{"compound": "CaY5N6", "space_group": "C2/m", "method": "r²SCAN", "states at the Fermi level [per eV per atom]": 0.52}